First-principles data

When KNiO2 (#12) is calculated with r2SCAN+U, the mean atomic volume is 17 A^3/atom. We ran r2SCAN+rVV10 on As2TeSe2 (#12) and found that its mass per unit volume is 5.55 g/cc, its decomposition energy (negative if stable) is 2 meV atom⁻¹ and its cohesive energy Ec is 2.90 eV atom⁻¹. We ran r2SCAN on ScZrCr4 (#119) and found that its CIE L* is 77, its redness (a*) is 1, its color parameter b* is 2 and its CIELAB chroma C* is 2. We ran PBEsol on FrAg4Br5 (#71) (at the lattice parameters of FrK4Br5) (remark: without LO-TO splitting) and found that its highest Γ-point phonon frequency is 216 cm⁻¹. We ran r2SCAN with HSE06 band edges on the point defect Ge_Ti in TiGe2O6 (#15) (defect formation energy minimized over growth conditions) (remark: further charges may be stable) and found that its formation energy with the Fermi level at midgap is 0.44 eV. When the HfSiS (001) [P4/nmm]/strontium bismuth tantalate (100) [Cmc21] interface is calculated with r2SCAN+rVV10, the minimum interfacial distance is 2.20 Å and the interfacial dipole shift is -0.476 eV. We ran r2SCAN with HSE06 band edges on Li on Mg's site in MgAl2O4 (Cmcm) (remark: further charges may be stable) and found that its ZPL (e⁻ capture at q = 0) is 5.50 eV, its relaxation energy for electron capture in charge state 0 is 1.48 eV, its average vibrational quantum for electron capture by a centre of charge 0 is 74 meV, its lower limit of the Huang-Rhys parameter for electron capture at q = 0 is 20.1, its classical activation energy for non-radiative electron capture by a centre of charge 0 is 2.71 eV and its vertical emission energy for radiative electron capture by the 0 state is 4.01 eV. When Pd3CuGa4 (R3) is calculated with r2SCAN, the mean atomic volume is 14 A^3/atom. We ran r2SCAN+rVV10 on C40H26Br2 (#5) and found that its bulk modulus K is 11 GPa. When La2Au4AlSi3 (#115) is calculated with r2SCAN, the unscreened free-carrier plasma energy ħω_p is 4.60 eV, the unscreened plasma energy (minimum over polarisation directions) is 3.65 eV, the lowest plasmon frequency is 13.35 eV, the total solar absorptance of an opaque surface is 46 %, the daylight transmission at 10 nm thickness is 23 % and the spectral width of the hyperbolic regime is 0.00 eV. When NbAuZnAl (#47) is calculated with r2SCAN, the elastic stiffness C11 is 211 GPa, the elastic stiffness C12 is 120 GPa, the elastic stiffness C13 is 117 GPa, the elastic stiffness C22 is 240 GPa, the elastic stiffness C23 is 117 GPa and the elastic stiffness C33 is 218 GPa. When ordered SnTe0.5Se0.5 (#14) is calculated with r2SCAN+rVV10, the mean atomic volume is 30 A^3/atom. We ran MS2 on NbCoSi (F-43m) and found that its calculated Eg is 1.1 eV. We ran r2SCAN+rVV10 on Rb5GeP3 (#62) and found that its average electron effective mass is 1.20 m0. We ran r2SCAN on KBeAcF6 (#11) and found that its E above hull is 35 meV atom⁻¹, its cohesive energy Ec is 5.37 eV atom⁻¹, its mass per unit volume is 4.69 g/cc and its formation energy with SOC is -3.877 eV atom⁻¹. We ran r2SCAN+rVV10 shifted to the HSE06 gap on CsRbGeSe3 (#12) and found that its calculated absorption threshold measured from the band-gap energy is 0.30 eV, its photon energy at which the direct absorption coefficient reaches 10 μm⁻¹ is 3.43 eV, its α_dir(589 nm) is 0.00 per μm and its ideal solar cell efficiency for a 0.5 μm thick absorber with direct absorption only is 5.6 %.